We ran PBEsol on B1 BaTe (external pressure of 1 GPa) and found that its a-axis length is 6.882 Å, its theoretical density is 5.399 g/cm3, its mean nearest-neighbour distance is 3.441 Å, its shortest bond length from Ba to its first coordination sphere is 3.441 Å, its longest Ba–neighbour distance in the first coordination sphere is 3.441 Å and its relative volume variation is -2.861 %. When BaTe (Fm-3m) at ambient pressure is measured, the density is 5.13 g/cm³ (298 K). When BaTe (rock-salt, Fm-3m) at ambient pressure is measured, a = 6.99 Å (298 K).